Calculated properties

## CO$_{2}$ (Pbcn), 0.5 GPa
r2SCAN results
computed bandgap energy: 7.25 eV